Computed values

formula, symmetry, theory, MLFF-relaxed volume [A^3/atom], formation energy from geometry optimization with a machine learning interatomic potential alone [eV/atom], energy above hull (E_hull) from relaxation with only a machine learning interatomic potential [meV per atom]
hexagonal KLiGa2As2, "P-6m2, no. 187", "the learned potential PET-MAD, at its own relaxed structure and not DFT's", 22.22, -0.553, 33
tetragonal Mn2TiO2F4, "P42nm, no. 102", "a learned potential, which relaxed it where DFT didn't", 12.12, -3.029, 52
cubic LiZrOsSn, "F-43m, no. 216", "a learned potential, which relaxed it where DFT didn't", 17.28, -0.111, 377
orthorhombic RbCu3GeAs2, "Pnma, no. 62", "a learned potential, which relaxed it where DFT didn't", 20.30, -0.089, 124
TaCo2Ni, P4/mmm, "a learned potential, which relaxed it where DFT didn't", 11.94, -0.234, 16
CsV3Bi4As, P6/mmm, "the learned potential PET-OMATPES, at its own relaxed structure and not DFT's", 29.39, -0.218, 146
tetragonal Mn3CP, "I4/mcm, no. 140", "a learned potential, which relaxed it where DFT didn't", 10.51, -0.228, 111
monoclinic Rb3CuSnO5, "P21/m, no. 11", "a learned potential, which relaxed it where DFT didn't", 18.81, -1.536, 23
trigonal TcRuZn, "P-3m1, no. 164", "a learned potential, which relaxed it where DFT didn't", 13.96, -0.046, 57
triclinic La2YNiO6, "P-1, no. 2", "the learned potential PET-OMATPES, at its own relaxed structure and not DFT's", 14.49, -3.042, 103
rhombohedral Sc3Te8, "R-3, no. 148", "a learned potential, which relaxed it where DFT didn't", 30.72, -0.854, 110
orthorhombic Os3Al2B2, "Cmmm, no. 65", "a learned potential, which relaxed it where DFT didn't", 11.27, -0.166, 199